{"compound": "tetragonal EuSi₂", "space_group": "I4₁/amd", "method": "PBEsol", "300 K current-weighted mean free path of conduction electrons [nm]": 8.1, "absolute spin polarisation of the current [%]": 0.0}